DFT results

We ran DFT (r2SCAN) on monoclinic Ca2MoO5 [C2, #5] and found that its total spin moment is 0.00 μB/formula unit.

We ran DFT-PBEsol on orthorhombic Ba2FeSnO6 [Pmmm, #47] (remark: another spin order may be lower) and found that its total spin moment is 3.73 μB/formula unit.

We ran r2SCAN+U on trigonal BaNi(PO4)2 [P-3, #147] and found that its total spin moment is 0.00 μB/formula unit.

We ran hybrid DFT (HSE06) on tetragonal SrCo2CuO4 [P4/mmm, #123] (remark: doubtful: the cell isn't fully relaxed; another spin order may be lower) and found that its magnetic moment is 7.00 μB per formula unit.

When tetragonal TaRu is calculated with DFT-PBEsol, the M_tot per f.u. is 0.00 μ_B.

We ran DFT (r2SCAN) on tetragonal ReAlGe [I4mm, #107] and found that its total moment μ_tot is 0.00 μB per formula unit.

When ZrSnF6 [Cmme] is calculated with r2SCAN+rVV10, the total moment μ_tot is 0.00 μB per formula unit.

We ran r2SCAN+rVV10 on monoclinic K2ZnSiS4 [C2, #5] and found that its magnetic moment is 0.00 μB per formula unit.